2-manganese tetraphosphide / optB88-vdW / magnetic moment: 0.00 μB per formula unit
ScIn$_2$S$_4$ (C2/m, No. 12) / r²SCAN / magnetic moment: 0.00 μB per formula unit
RaNbO$_3$ (P6$_3$/mmc, No. 194) / r²SCAN / magnetic moment: 0.42 μB per formula unit
Cr5Te8 (C2/m) / LDA / magnetic moment: 8.24 μB per formula unit
K$_4$HCl$_2$ (R-3m, No. 166) / GGA-PBE / magnetic moment: 0.00 μB per formula unit
ErTl$_3$ (Pm-3m, No. 221) / GGA-PBE (remark: 4f moments left out) / magnetic moment: 0.00 μB per formula unit
KBa$_2$LuSi$_2$O$_8$ (C2/c, No. 15) / r²SCAN / magnetic moment: 0.00 μB per formula unit
VCo2Ga (Fm-3m) / LDA / magnetic moment: 1.94 μB per formula unit
MgZr$_4$N$_6$ (C2/m, No. 12) / HSE / magnetic moment: 0.00 μB per formula unit
AgGa$_3$SiSe$_2$ (R3m, No. 160) / GGA-PBE / magnetic moment: 0.00 μB per formula unit
chalcopyrite BeSiAs$_2$ / r²SCAN / magnetic moment: 0.00 μB per formula unit
Ni$_3$Zn (Pm-3m, No. 221) / LDA / magnetic moment: 1.25 μB per formula unit
Tl$_3$Mn$_2$SnCl$_9$ (P-3m1, No. 164) / r2SCAN+U+rVV10 / magnetic moment: 0.00 μB per formula unit
Y$_7$RhV$_8$O$_{32}$ (I-4, No. 82) / r2SCANh (remark: the magnetic order is undecided) / magnetic moment: 4.00 μB per formula unit
Pd$_4$Se (P-42$_1$c, No. 114) / r²SCAN / magnetic moment: 0.00 μB per formula unit
Ni$_2$CuSi$_4$ (R-3m, No. 166) / r²SCAN / magnetic moment: 0.00 μB per formula unit
RbCu$_2$Br$_3$ (Cmcm, No. 63) / r2SCAN+rVV10 / magnetic moment: 0.00 μB per formula unit
LiMgCuAl (F-43m, No. 216) / r²SCAN / magnetic moment: 0.00 μB per formula unit
BaZnGeO4 (P63) / r2SCAN+rVV10 / magnetic moment: 0.00 μB per formula unit
Ba2TaSbO6 (R3) / HSE / magnetic moment: 0.00 μB per formula unit
Tl$_2$TcCl$_2$F$_4$ (C2/m, No. 12) / r²SCAN / magnetic moment: 0.00 μB per formula unit
CuFeHf$_2$O$_6$ (R3, No. 146) / HSE / magnetic moment: 5.0 μB per formula unit
LaPtIn (P-62m, No. 189) / r²SCAN / magnetic moment: 0.00 μB per formula unit
Y6Fe4AgAu (I4/mmm) / HSE (remark: doubtful: it relaxed to a cell whose proportions differ from the given one's by over 8%; another spin order may be lower) / magnetic moment: 12.65 μB per formula unit